Computed values

When CuPdTe3 (R-3m, No. 166) is calculated with r2SCAN+rVV10, the magnetic moment is 0.00 μB/formula unit.

We ran MS2 on Cr3B4 (Immm, No. 71) and found that its total magnetic moment is 2.23 μB per formula unit.

When V64RhAl31C32 (P-6m2, No. 187) is calculated with DFT (PBEsol), the total magnetic moment per formula unit is 0.00 μB.

We ran PBE0 on Mg2Ti3O8 (P1, No. 1) and found that its magnetic moment is 0.00 μB per formula unit.

We ran r2SCAN+rVV10 on Ba3PdSe4 (Pmmm) and found that its total spin moment per formula unit is 0.00 μB.

We ran r2SCAN meta-GGA on EuYBiAuO6 (P-1, No. 2) (remark: the magnetic order is undecided) and found that its total magnetic moment is 6.0 μB per formula unit.

When Ti2AuAg (Pmm2, No. 25) is calculated with DFT (PBEsol) (remark: another spin order may be lower), the magnetic moment is 1.17 μB per formula unit.

When manganese(II) hexafluorotitanate (P-1, No. 2) is calculated with r2SCAN meta-GGA, the net moment per formula unit is 0.00 μB.

When CsRbMnF5 (Pmmm, No. 47) is calculated with DFT (PBEsol) (remark: other calculations of this phase find no net moment), the net moment is 4.0 μB/formula unit.

When Ra2MnSiO6 (P-3m1, No. 164) is calculated with r2SCAN+U, the magnetic moment is 0.00 μB/formula unit.

We ran r2SCAN+rVV10 on Cs2NaSbBr6 (Fm-3m, No. 225) and found that its total magnetic moment is 0.00 μB/formula unit.

We ran r2SCAN meta-GGA on TlBaNbO4 (P212121, No. 19) and found that its total moment μ_tot is 0.00 μB per formula unit.

When anti-Ruddlesden-Popper Sr4Sb2O (I4/mmm) is calculated with r2SCAN+rVV10, the total moment μ_tot is 0.00 μB per formula unit.

When Tb5As4Te (Immm, No. 71) is calculated with r2SCAN meta-GGA (remark: 4f moments left out), the total magnetic moment per formula unit is 0.00 Bohr magnetons.

When WReO4 (P21, No. 4) is calculated with r2SCAN meta-GGA, the total magnetic moment is 0.00 μB/formula unit.

We ran rev-vdW-DF2 on CdCoS2 (P-4m2) (remark: not the ground state; doubtful: it relaxed to a cell whose proportions differ from the given one's by over 8%) and found that its magnetic moment is 2.99 μB/formula unit.

When PdCr2O6 (P2/m, No. 10) is calculated with r2SCAN meta-GGA (remark: the magnetic order is undecided), the total magnetic moment per formula unit is 0.00 μB.

We ran r2SCAN meta-GGA on WMoSi4 (P4/mmm, No. 123) and found that its total magnetic moment is 0.00 μB per formula unit.

We ran r2SCAN+rVV10 on GeNb3S6 (P6322, No. 182) and found that its magnetic moment is 0.00 μB per formula unit.

When Fe3Ni8 (C2/m, No. 12) is calculated with HSE12s (remark: doubtful: the run may have ended in a false, metastable or unconverged electronic or spin state), the total magnetic moment per formula unit is 16.62 Bohr magnetons.

When Sr4Ni9O17 (C2) is calculated with PBE+U (remark: another spin order may be lower), the magnetic moment per formula unit is 14.01 μB.

When AgBiTi2O6 (I4mm, No. 107) is calculated with r2SCAN meta-GGA, the total spin moment is 0.00 μB/formula unit.

We ran r2SCAN meta-GGA on Ti3Mn2CuO (Fd-3m, No. 227) and found that its magnetic moment per formula unit is 0.00 μB.

When SrLa2TaAs5 (P21/m, No. 11) is calculated with r2SCAN meta-GGA, the net magnetic moment is 0.00 μB/formula unit.